{"formula": "PdTeCl₂", "sg": "P1̄", "xc": "r2SCAN+rVV10", "energy above the convex hull [meV atom⁻¹]": 4, "cohesive energy [eV/atom]": 3.05, "density [g/cm^3]": 5.22, "formation energy per atom including spin-orbit coupling [eV/atom]": -0.654}
{"formula": "PdAg₄Au₄", "sg": "I4/mmm", "xc": "DFT (r2SCAN)", "C11 [GPa]": 190, "C12 [GPa]": 93.4, "C13 [GPa]": 117, "C33 [GPa]": 154, "C44 [GPa]": 41.0, "C66 [GPa]": 14.4}
{"formula": "BaEuSn", "sg": "Pnma", "xc": "DFT (r2SCAN)", "largest on-site spin moment (sphere-integrated) [μ_B]": 6.95, "mean spin-splitting energy over the uppermost 1 eV of the occupied bands [eV]": 0.004, "mean spin-splitting energy over the first 1 eV of the unoccupied bands [eV]": 0.028, "energy difference E_non-AM − EAM between the most stable non-altermagnetic and altermagnetic orders [meV per magnetic atom]": 2.4}
{"formula": "Fm-3m Pt(110) on R-3m NaErS2(10-14), fit 2", "xc": "r2SCAN+rVV10 with HSE06 band edges", "remark": "this method failed a lab check: a barrier's change between two metals on one substrate; 4f levels left out", "barrier height ΦBn [eV]": 1.20, "barrier height ΦBp [eV]": 1.94}
{"formula": "HgNi₂I₆", "sg": "P3̄1m", "xc": "r2SCAN+U+rVV10", "in-plane electron effective mass m*ab [m_e]": 11, "electron effective mass me* along the c direction [m_e]": 13}
{"formula": "GaIrO₄", "sg": "P2₁/c", "xc": "DFT (r2SCAN)", "Ga-4s N(EF) per eV per Ga atom": 0.003, "Ga-4p N(EF) per eV per Ga atom": 0.005, "Ir-5d N(EF) per eV per Ir atom": 0.23, "O-2p N(EF) per eV per O atom": 0.064}
{"formula": "LaTaN₃", "sg": "P2₁/c", "xc": "DFT (r2SCAN)", "driving force (−ΔE) for reaction with solid copper [eV per Cu atom]": 0.00, "first-step copper uptake by weight of starting material [%]": 0.0}
{"formula": "Ta₃Nb₄Ni₆", "sg": "R3̄m", "xc": "DFT (r2SCAN)", "interband contribution to ε2 at 3 eV": 19, "interband contribution to ε2 at 5 eV": 12}